Computed values

1. Ca3La3(BO3)5 (P6_3mc, hexagonal): DFT-r2SCAN gap slope with pressure 52.7 meV/GPa, calculated gap slope with log volume -6.34 eV, calculated least direct gap slope with log volume -6.41 eV, hydrostatic bulk modulus 120 GPa
2. C26H42N4 (P-1): r2SCAN+rVV10 gap slope with pressure -46.8 meV/GPa, calculated gap slope with log volume 0.54 eV, calculated least direct gap slope with log volume 0.22 eV, hydrostatic bulk modulus 11.6 GPa
3. Ti3V5O16 (Cm, monoclinic): r2SCAN+U gap slope with pressure -3.0 meV/GPa, calculated gap slope with log volume 0.41 eV, calculated least direct gap slope with log volume 0.49 eV, log moment slope with log volume 0.45, hydrostatic bulk modulus 139 GPa
4. Co2(PO4)Cl (C2/c): r2SCAN+U gap slope with pressure -10.7 meV/GPa, calculated gap slope with log volume 1.06 eV, calculated least direct gap slope with log volume 0.85 eV, log moment slope with log volume 0.06, hydrostatic bulk modulus 99.4 GPa
5. C20H12Cd3N14S6 (P-1, triclinic): r2SCAN+rVV10 gap slope with pressure 9.9 meV/GPa, calculated gap slope with log volume -0.15 eV, calculated least direct gap slope with log volume -0.51 eV, hydrostatic bulk modulus 14.8 GPa
6. Mn3Sn3Te2O16 (Cm, monoclinic): r2SCAN+U gap slope with pressure -10.8 meV/GPa, calculated gap slope with log volume 1.21 eV, calculated least direct gap slope with log volume 1.05 eV, log moment slope with log volume 0.15, hydrostatic bulk modulus 111 GPa
7. MgTeF6 (R-3): DFT-r2SCAN gap slope with pressure 22.9 meV/GPa, calculated gap slope with log volume -0.31 eV, calculated least direct gap slope with log volume -0.27 eV, hydrostatic bulk modulus 13.5 GPa
8. SrLaAgTeSe2 (Cmcm, orthorhombic): r2SCAN+rVV10 gap slope with pressure 10.9 meV/GPa, calculated gap slope with log volume -0.40 eV, calculated least direct gap slope with log volume -0.67 eV, hydrostatic bulk modulus 36.9 GPa
9. NiAu2F8 (C2, monoclinic): r2SCAN+U+rVV10 gap slope with pressure -45.0 meV/GPa, calculated gap slope with log volume 1.57 eV, calculated least direct gap slope with log volume 1.52 eV, log moment slope with log volume -0.01, hydrostatic bulk modulus 35.0 GPa
10. La(CO3)F (P-62m, hexagonal): DFT-r2SCAN gap slope with pressure 65.9 meV/GPa, calculated gap slope with log volume -7.40 eV, calculated least direct gap slope with log volume -7.61 eV, hydrostatic bulk modulus 112 GPa [experiment: La(CO3)F (bastnäsite): bulk modulus 105 GPa (single crystal, 298 K, third-order Birch-Murnaghan fit to 11.3 GPa, single-crystal X-ray diffraction)]
11. Ag5Ni2F12 (C2/m, monoclinic): r2SCAN+U gap slope with pressure -21.9 meV/GPa, calculated gap slope with log volume 1.09 eV, calculated least direct gap slope with log volume 1.69 eV, log moment slope with log volume 0.28, hydrostatic bulk modulus 50.0 GPa
12. C20H36N4O10 (P-1, triclinic): r2SCAN+rVV10 gap slope with pressure -90.8 meV/GPa, calculated gap slope with log volume 1.29 eV, calculated least direct gap slope with log volume 0.93 eV, hydrostatic bulk modulus 14.2 GPa
13. RbBe2(BO3)F2 (R32, rhombohedral): DFT-r2SCAN gap slope with pressure 182 meV/GPa, calculated gap slope with log volume -6.18 eV, calculated least direct gap slope with log volume -6.32 eV, hydrostatic bulk modulus 33.9 GPa
14. RhAsTe (P2_13, cubic): DFT-r2SCAN gap slope with pressure 5.7 meV/GPa, calculated gap slope with log volume -0.73 eV, calculated least direct gap slope with log volume -0.75 eV, hydrostatic bulk modulus 129 GPa
15. CsLiGd2O4 (Cmcm, orthorhombic): DFT-r2SCAN gap slope with pressure -18.5 meV/GPa, calculated gap slope with log volume 1.72 eV, calculated least direct gap slope with log volume 1.72 eV, log moment slope with log volume 0.02, hydrostatic bulk modulus 92.7 GPa
16. Y6RuO12 (R-3): DFT-r2SCAN gap slope with pressure -5.4 meV/GPa, calculated gap slope with log volume 0.82 eV, calculated least direct gap slope with log volume 0.71 eV, log moment slope with log volume -0.02, hydrostatic bulk modulus 153 GPa
17. CaAlGeF (P4/nmm): DFT-r2SCAN gap slope with pressure 35.3 meV/GPa, calculated gap slope with log volume -2.20 eV, calculated least direct gap slope with log volume -2.22 eV, hydrostatic bulk modulus 62.3 GPa
18. KNdGeS4 (P21): r2SCAN+rVV10 (remark: 4f levels left out) gap slope with pressure -83.1 meV/GPa, calculated gap slope with log volume 2.16 eV, calculated least direct gap slope with log volume 0.73 eV, hydrostatic bulk modulus 26.0 GPa
19. K6CdTe4 (P6_3mc, hexagonal): r2SCAN+rVV10 gap slope with pressure -131 meV/GPa, calculated gap slope with log volume 1.77 eV, calculated least direct gap slope with log volume 1.77 eV, hydrostatic bulk modulus 13.5 GPa
20. Ru2Ge3 (Pbcn): DFT-r2SCAN gap slope with pressure 1.9 meV/GPa, calculated gap slope with log volume -0.35 eV, calculated least direct gap slope with log volume -0.35 eV, hydrostatic bulk modulus 185 GPa
21. CuVS3 (Pnma): DFT-r2SCAN gap slope with pressure 12.5 meV/GPa, calculated gap slope with log volume -0.61 eV, calculated least direct gap slope with log volume 1.56 eV, hydrostatic bulk modulus 48.6 GPa
22. Tl2Pd3(P2O7)2 (Imma, orthorhombic): DFT-r2SCAN gap slope with pressure 7.6 meV/GPa, calculated gap slope with log volume -0.16 eV, calculated least direct gap slope with log volume -0.63 eV, hydrostatic bulk modulus 21.1 GPa
23. Zn2TeS (P-4m2, tetragonal): DFT-r2SCAN gap slope with pressure 27.6 meV/GPa, calculated gap slope with log volume -1.68 eV, calculated least direct gap slope with log volume -1.68 eV, hydrostatic bulk modulus 61.1 GPa
24. C10H15ClN4O2S (P-1, triclinic): r2SCAN+rVV10 gap slope with pressure -73.2 meV/GPa, calculated gap slope with log volume 0.91 eV, calculated least direct gap slope with log volume 0.81 eV, hydrostatic bulk modulus 12.4 GPa